HfVCAs in P-3m1
functional: r2SCAN
mean interband ε2 from 800 to 2500 nm: 41

orthorhombic Cu1 P3 Si2 in No. 44
functional: HSE06+SOC
undoped conductivity over relaxation time (300 K): 0.015 ×10¹⁸ per Ω m s
undoped conductivity over relaxation time (600 K): 0.55 ×10¹⁸ per Ω m s
undoped conductivity over relaxation time (900 K): 2.4 ×10¹⁸ per Ω m s

rhombohedral indium(III) selenide in No. 160
functional: r2SCAN
shear modulus: 13 GPa
Young's modulus: 34 GPa

tetragonal Cd1 In3 Mg4 in No. 123
functional: r2SCAN
states at the Fermi level per eV per atom of its element (Cd 4d): 0.007
states at the Fermi level per eV per atom of its element (In 5s): 0.11
states at the Fermi level per eV per atom of its element (In 5p): 0.45

monoclinic C1 N4 Si2 in No. 7, substitutional Ge impurity at the N site (3-fold site), 1/16 substitution
functional: HSE06
remark: doubtful: two programs disagree under PBEsol
change in volume per atom: 4.742 %

Hf3ZrN in Pm-3m
functional: r2SCAN
interband ε2 (3 eV): 17
interband ε2 (5 eV): 6.9

monoclinic B4 Gd2 Mg1 O10 in No. 14
functional: an estimate of Ce³⁺'s light (r2SCAN+U ΔSCF and a learned potential's force constants)
estimated Stokes shift of Ce³⁺: 0.14 eV
estimated width of each of Ce³⁺'s two emission bands at 300 K: 171 meV

beta-diniobium nitride in No. 162
functional: HSE06
lowest optical phonon at the zone centre (negative if imaginary): 160.2 cm⁻¹

rhombohedral As1 K1 O8 P2 in No. 148
functional: r2SCAN
theoretical least direct gap: 4.39 eV

monoclinic Br6 Cd1 Hg1 Rb2 in No. 12
functional: r2SCAN+rVV10
mean Bader basin volume (Rb): 30.1 Å³
mean Bader basin volume (Hg): 21.1 Å³
mean Bader basin volume (Cd): 16.9 Å³
mean Bader basin volume (Br): 37.8 Å³

monoclinic Fe1 K1 S1 Se1 in No. 5
functional: r2SCAN+rVV10
electrons per atom (filled shells, K 3p): 6.0
band centre from the valence band top (filled shells, K 3p): -13.70 eV
electrons per atom (filled shells, Fe 3d): 6.3
band centre from the valence band top (filled shells, Fe 3d): -3.67 eV
electrons per atom (filled shells, Se 4p): 4.9
band centre from the valence band top (filled shells, Se 4p): -2.33 eV

orthorhombic At1 O2 Ta1 in No. 63
functional: r2SCAN shifted to the HSE06 gap+SOC
theoretical onset above band gap: 0.40 eV
onset of direct absorption at 10 per μm: 1.64 eV
direct absorption at 589 nm: 14 per μm
efficiency of an ideal solar cell 0.5 μm thick by direct absorption: 22.8 %

CsC4N3 in P-1
functional: AM05
volume: 25.1 Å³/atom

orthorhombic Bi2 Ca1 O5 in No. 63
functional: r2SCAN
field gradient Vzz (Ca): 1.75 ×10²¹ V/m²
field gradient's asymmetry (Ca): 0.41
quadrupole coupling size (Ca): 1.73 MHz
highest NQR line (Ca): 0.363 MHz
field gradient Vzz (Bi): -18.8 ×10²¹ V/m²
field gradient's asymmetry (Bi): 0.47

tetragonal Ba1 Ge2 Ni2 (102) surface in No. 139, spin polarisation off
functional: r2SCAN+rVV10
work function: 3.85 eV

trigonal Ge2 Sb1 Sc1 Se5 in No. 156, gap: HSE06, wavelength: 365, period: 100, width: 30, height: 150
functional: an index that was given by hand
remark: with an index that was given by hand
wire-grid transmittance at 365 nm: 58 %
film's refractive index n at 365 nm: 4.03
film's extinction coefficient k at 365 nm: 2.46